First-principles data

trigonal GaGeAsS (P3m1) by r2SCAN+rVV10 → bulk modulus divided by modulus of rigidity 1.53, speed of sound (longitudinal) 3.77 km/s, v_t 2.23 km/s, Debye-averaged speed of sound 2.47 km/s, Debye temperature θ_D 258 K, glass limit of κ_lat 0.56 W/m-K
PdSb2F12 (P-1) by r2SCAN+rVV10 (remark: without LO-TO splitting) → highest optical phonon frequency at Γ 700 1/cm